First-principles data

formula; space group; system; theory; remark; result
CrRhNi2; I-4m2; -; PBEsol+DMFT; -; "largest paramagnetic-state d-shell local moment at long times 1.356 μB; maximum instantaneous local moment of a d shell 2.483 μB; quasiparticle mass enhancement factor m*/mb 2.082"
tetragonal NbPt2; I4/mmm; -; PBEsol+DMFT; -; "largest paramagnetic-state d-shell local moment at long times 0.106 μB; maximum instantaneous local moment of a d shell 1.685 μB; quasiparticle mass enhancement factor m*/mb 1.075"
rhombohedral PtNiO2; R-3m; -; PBEsol+DMFT; not the ground state; "largest paramagnetic-state d-shell local moment at long times 1.387 μB; maximum instantaneous local moment of a d shell 1.658 μB"
monoclinic MnCrIr2; P2/m; -; PBEsol+DMFT; -; "largest paramagnetic-state d-shell local moment at long times 0.500 μB; maximum instantaneous local moment of a d shell 2.145 μB; quasiparticle mass enhancement factor m*/mb 1.378"
cubic MgTiPtPd; F-43m; -; PBEsol+DMFT; -; "largest paramagnetic-state d-shell local moment at long times 0.239 μB; maximum instantaneous local moment of a d shell 1.621 μB; quasiparticle mass enhancement factor m*/mb 1.160"
hexagonal VCuO2; P63/mmc; -; PBEsol+DMFT; -; "largest paramagnetic-state d-shell local moment at long times 0.736 μB; maximum instantaneous local moment of a d shell 1.808 μB; quasiparticle mass enhancement factor m*/mb 1.969"
rhombohedral NiAg2Cu4; R3m; -; PBEsol+DMFT; -; "largest paramagnetic-state d-shell local moment at long times 0.323 μB; maximum instantaneous local moment of a d shell 1.011 μB; quasiparticle mass enhancement factor m*/mb 1.679"
tetragonal Rh2ZnGa; P4/mmm; -; PBEsol+DMFT; -; "largest paramagnetic-state d-shell local moment at long times 0.030 μB; maximum instantaneous local moment of a d shell 1.122 μB; quasiparticle mass enhancement factor m*/mb 1.119"
orthorhombic Mn3Fe2Co2; Fmmm; under uniaxial strain of +2.4% in the [001] direction; PBEsol+DMFT; -; "largest paramagnetic-state d-shell local moment at long times 3.384 μB; maximum instantaneous local moment of a d shell 3.586 μB"
tetragonal Nb2Ru3; I4/mmm; -; PBEsol+DMFT; -; "largest paramagnetic-state d-shell local moment at long times 0.152 μB; maximum instantaneous local moment of a d shell 1.692 μB; quasiparticle mass enhancement factor m*/mb 1.199"
tetragonal PtPd3Ni4; I4/mmm; -; PBEsol+DMFT; -; "largest paramagnetic-state d-shell local moment at long times 0.490 μB; maximum instantaneous local moment of a d shell 1.060 μB; quasiparticle mass enhancement factor m*/mb 2.138"
Ti6Mn4CoPd; I4/mmm; -; PBEsol+DMFT; -; "largest paramagnetic-state d-shell local moment at long times 0.253 μB; maximum instantaneous local moment of a d shell 1.863 μB; quasiparticle mass enhancement factor m*/mb 1.327"